DFT results

When Li4Co in I4/m is calculated with PBEsol+DMFT, the coefficient of the T-linear term in the electronic heat capacity is 35.045 mJ/(mol K²). When Ti4NiZn in P4/mmm is calculated with PBEsol+DMFT, the coefficient of the T-linear term in the electronic heat capacity is 12.738 mJ/(mol K²). We ran PBEsol+DMFT on IrCo in Fddd and found that its coefficient of the T-linear term in the electronic heat capacity is 11.328 mJ/(mol K²). We ran PBEsol+DMFT on HfTa2VC3 in R3m and found that its coefficient of the T-linear term in the electronic heat capacity is 13.769 mJ/(mol K²). We ran PBEsol+DMFT on TaZrVN3 in P-6 (fixed TaNbVN3 cell) and found that its coefficient of the T-linear term in the electronic heat capacity is 5.580 mJ/(mol K²). We ran PBEsol+DMFT on CoNiPt2 in Pmmm (superlattice period 2 + 2) and found that its coefficient of the T-linear term in the electronic heat capacity is 50.84 mJ/(mol K²). We ran PBEsol+DMFT on ordered Zr0.5Ti0.5Te2 in P2/m and found that its coefficient of the T-linear term in the electronic heat capacity is 2.676 mJ/(mol K²). We ran PBEsol+DMFT on Co3CuAl4 in P4/mmm and found that its coefficient of the T-linear term in the electronic heat capacity is 8.000 mJ/(mol K²). We ran PBEsol+DMFT on the (001) surface of Ti2Cr2C3 in C2/m (4.8 Å film) and found that its coefficient of the T-linear term in the electronic heat capacity is 16.282 mJ/(mol K²). When SrPdNi4 in P-6m2 is calculated with PBEsol+DMFT, the coefficient of the T-linear term in the electronic heat capacity is 100.50 mJ/(mol K²). We ran PBEsol+DMFT on Ti3ZnN2 in P63/mmc and found that its coefficient of the T-linear term in the electronic heat capacity is 6.522 mJ/(mol K²). We ran PBEsol+DMFT on WCoFe6 in Fmmm and found that its coefficient of the T-linear term in the electronic heat capacity is 55.256 mJ/(mol K²).